DFT results

compound & space group & method & result \\
\hline
NaAg2CuCl6 & No. 1 & r²SCAN+U & quadrupole coupling size (Cu) 72.6 MHz; highest NQR line (Cu) 36.3 MHz \\
Tutton salt K2Mg(SeO4)2·6H2O & - & r²SCAN & quadrupole coupling size (Mg) 5.61 MHz; highest NQR line (Mg) 1.67 MHz; field gradient Vzz (Se) -1.70 ×10²¹ V/m²; field gradient's asymmetry (Se) 0.63 \\
TaPd2Au6 & No. 12 & r²SCAN & quadrupole coupling size (Pd) 78.2 MHz; highest NQR line (Pd) 22.4 MHz \\
SrPdCu2 & Pmmn & r²SCAN & quadrupole coupling size (Pd) 86.1 MHz; highest NQR line (Pd) 25.8 MHz; field gradient Vzz (Cu) 6.19 ×10²¹ V/m²; field gradient's asymmetry (Cu) 0.04; quadrupole coupling size (Cu) 32.9 MHz; highest NQR line (Cu) 16.5 MHz \\
Ba2Pd2Al & No. 15 & r²SCAN & quadrupole coupling size (Pd) 168 MHz; highest NQR line (Pd) 49.2 MHz; field gradient Vzz (Al) -1.12 ×10²¹ V/m²; field gradient's asymmetry (Al) 0.60; quadrupole coupling size (Al) 3.98 MHz; highest NQR line (Al) 1.12 MHz \\
RbCaTaS4 & No. 11 & r²SCAN+rVV10 & quadrupole coupling size (Ca) 1.94 MHz; highest NQR line (Ca) 0.408 MHz; field gradient Vzz (Ta) -11.0 ×10²¹ V/m²; field gradient's asymmetry (Ta) 0.75; quadrupole coupling size (Ta) 845 MHz; highest NQR line (Ta) 170 MHz \\
CsGaMo2O8 & No. 164 & r²SCAN & quadrupole coupling size (Ga) 0.979 MHz; highest NQR line (Ga) 0.489 MHz; field gradient Vzz (Mo) 2.81 ×10²¹ V/m²; field gradient's asymmetry (Mo) 0.00; quadrupole coupling size (Mo) 1.50 MHz; highest NQR line (Mo) 0.449 MHz \\
Np2O2BrCl & No. 99 & r²SCAN+U & quadrupole coupling size (Br) 6.81 MHz; highest NQR line (Br) 3.81 MHz; field gradient Vzz (Cl) -2.27 ×10²¹ V/m²; field gradient's asymmetry (Cl) 0.04; quadrupole coupling size (Cl) 4.48 MHz; highest NQR line (Cl) 2.24 MHz \\
SrCo2F6 & P-31m & r²SCAN+U & quadrupole coupling size (Co) 98.1 MHz; highest NQR line (Co) 21.0 MHz; field gradient Vzz (F) -5.38 ×10²¹ V/m²; field gradient's asymmetry (F) 0.36 \\
SrAg8Ga4 & No. 139 & r²SCAN & quadrupole coupling size (Ga) 9.16 MHz; highest NQR line (Ga) 4.58 MHz \\
ZnIn2SnSb4 & I-42m & r²SCAN+rVV10 & quadrupole coupling size (In) 16.3 MHz; highest NQR line (In) 2.72 MHz; field gradient Vzz (Sn) 0.94 ×10²¹ V/m²; field gradient's asymmetry (Sn) 0.00; field gradient Vzz (Sb) 18.6 ×10²¹ V/m²; field gradient's asymmetry (Sb) 0.53 \\
BaNiZn3 & No. 63 & r²SCAN & quadrupole coupling size (Ni) 15.9 MHz; highest NQR line (Ni) 7.95 MHz \\